Simulation summary

DFT-r2SCAN run on LaMoN3 (No. 11) finished: unit cell volume = 168.6 Å³, number of formula units Z = 2
DFT-r2SCAN run on Y2Ga2AlSb5 (No. 160) finished: unit cell volume (hexagonal axes, 30 atoms) = 1014 Å³
PET-OMat-S (machine-learned potential) run on BaAgSi (No. 71) finished: unit cell volume (12 atoms) = 340.2 Å³
PET-MAD-S 1.6 (machine-learned potential) run on cubic cadmium peroxide (No. 205) finished: unit cell volume = 149.5 Å³, number of atoms in the cell = 12, volume per atom = 12.46 Å³
SCAN+rVV10 run on NaTlSe2 (No. 187) finished: unit cell volume = 113.5 Å³, number of formula units Z = 1
HSE06+D3 run on scandium sesquitelluride (No. 71) finished: unit cell volume (10 atoms) = 281.2 Å³
DFT-r2SCAN run on GeTcO4 (No. 109) finished: unit cell volume = 246.2 Å³, number of atoms in the cell = 24
TM run on PtNiGeSi (No. 99) finished: unit cell volume = 54.08 Å³, number of formula units Z = 1
r²SCAN+U run on Ba4SrFeRu2O12 (No. 75) finished: unit cell volume = 287.0 Å³, number of atoms in the cell = 20, volume per atom = 14.35 Å³
DFT-PBEsol run on HfTi4N4 (No. 87) finished: unit cell volume (Z = 2) = 193.5 Å³
DFT-r2SCAN run on Be2GaPN4 (No. 62) finished: unit cell volume (32 atoms) = 277.8 Å³
DFT-r2SCAN run on ZnMo3S4 (No. 1) finished: unit cell volume = 284.6 Å³, number of atoms in the cell = 16
r²SCAN+rVV10 run on Y3PdTe2 (No. 12) finished: unit cell volume (Z = 4) = 664.6 Å³
PBEsol+D3 run on Cd2PbS2Te (No. 156) finished: unit cell volume (Z = 1) = 184.8 Å³
DFT-PBE run on K4HgP2 (No. 166) finished: unit cell volume (hexagonal axes) = 764.6 Å³, number of atoms in the cell = 21
MACE-MPA-0 (machine-learned potential) run on Zr2Al (No. 63) finished: unit cell volume (12 atoms) = 244.9 Å³
r²SCAN+rVV10 run on K6PbI8 (Fm-3m) finished: unit cell volume (Z = 4) = 2708 Å³
r²SCAN+rVV10 run on B6S (No. 166) finished: unit cell volume (hexagonal axes) = 371.7 Å³, number of formula units Z = 6
r²SCAN+SOC run on BaMgTiSe4 (P4/nbm) finished: unit cell volume (Z = 2) = 442.4 Å³, volume per atom = 31.60 Å³
DFT-r2SCAN run on TiNiGe (No. 62) finished: unit cell volume = 164.5 Å³, number of formula units Z = 4, volume per atom = 13.71 Å³
DFT-r2SCAN run on In8Ge7O24(CO4) (Pm) finished: unit cell volume (Z = 1) = 549.1 Å³, volume per atom = 12.48 Å³
DFT-PBE run on Li2PtSb (No. 216) finished: unit cell volume = 256.7 Å³, number of atoms in the cell = 16
optPBE-vdW run on BaPtGe3 (No. 107) finished: unit cell volume = 224.8 Å³, number of formula units Z = 2
MS-B86bl run on Ti2WCu (No. 225) finished: unit cell volume (Z = 4) = 240.2 Å³